* AlCu2BSe4 (space group #82), B antisite on the Al site (B_Al): HSE06 trap level Et − Ev (−2/0) 2.57 eV, trap depth Ec − Et (−2/0) 0.07 eV
* ordered Mg0.25Hg0.75S (space group #215), S antisite on the Hg site (S_Hg): HSE06 trap level Et − Ev (+3/+4) 0.09 eV, trap depth Ec − Et (+3/+4) 1.28 eV, trap level Et − Ev (+2/+3) 0.29 eV, trap depth Ec − Et (+2/+3) 1.08 eV, trap level Et − Ev (+1/+2) 0.36 eV, trap depth Ec − Et (+1/+2) 1.01 eV
* AgMoO2(PO4) (space group P21/c), N on O's site, site 4e at 0.04 0.16 0.76: HSE06 trap level Et − Ev (−1/0) 1.21 eV, trap depth Ec − Et (−1/0) 2.15 eV
* AgCuHgGeS4 (space group I-4), F on S's site: DD-RSH-CAM trap level Et − Ev (0/+1) 1.34 eV, trap depth Ec − Et (0/+1) 0.00 eV